DFT results

At the PET-OMAD-S+D3(BJ) (machine-learned potential) level, AlBNSb in P-6m2 (remark: doubtful: it relaxed to a cell whose proportions differ from the given one's by over 8%) shows a volume of the conventional unit cell (4 atoms) of 72.02 Å³ and a volume per atom of 18.00 Å³.
According to r²SCAN, AlCo4W in F-43m, no. 216 (remark: doubtful) has a volume of the conventional unit cell of 287.4 Å³ and a number of formula units Z of 4.
According to r²SCAN, YAuO3 in Pnma has a volume of the conventional unit cell (Z = 4) of 267.8 Å³.
According to PBEsol, Br5STaTl2 in I4mm, no. 107 has a volume of the conventional unit cell of 524.5 Å³, a number of formula units Z of 2 and a volume per atom of 29.14 Å³.
According to PET-OMAD-S (machine-learned potential), HfSi4Ta in Amm2, no. 38 has a volume of the conventional unit cell (Z = 2) of 182.6 Å³.
At the SCAN level, BaF2Sr in R-3m, no. 166 shows a volume of the conventional unit cell (hexagonal axes) of 337.6 Å³ and a number of formula units Z of 3.
At the MACE-MPA-0 (machine-learned potential) level, Cd2PbS2Se in P3m1, no. 156 shows a volume of the conventional unit cell (Z = 1) of 180.8 Å³.
According to PBEsol, ErRh2Si3 in P6/mmm, no. 191 has a volume of the conventional unit cell of 369.4 Å³ and a number of atoms in the cell of 24.
According to PBEsol, Ag3AlGa2S6 in P31c has a volume of the conventional unit cell (24 atoms) of 436.5 Å³.
At the PBEsol level, GeHg2Pb3Te6 in Cmmm, no. 65 shows a volume of the conventional unit cell of 718.4 Å³ and a number of atoms in the cell of 24.
At the EAM (force field) level, CoFe in Cmmm shows a volume of the conventional unit cell (4 atoms) of 45.41 Å³.
According to r2SCAN+rVV10, PbCl2·2H2O in P1, no. 1 has a volume of the conventional unit cell (Z = 1) of 139.1 Å³.
According to r2SCAN+U, AgCuO4Ru in Imma, no. 74 has a volume of the conventional unit cell of 340.2 Å³, a number of atoms in the cell of 28 and a volume per atom of 12.15 Å³.
At the r2SCAN+D3(BJ) level, Cl2FLa in R3m, no. 160 shows a volume of the conventional unit cell (hexagonal axes, Z = 3) of 285.4 Å³.
According to r2SCAN+rVV10, ZnIn6As4Se4 in F-43m has a volume of the conventional unit cell of 1676 Å³ and a number of formula units Z of 4.
According to PET-OMAD-S (machine-learned potential), Ba2N4SnZr in I-4, no. 82 has a volume of the conventional unit cell (16 atoms) of 300.7 Å³.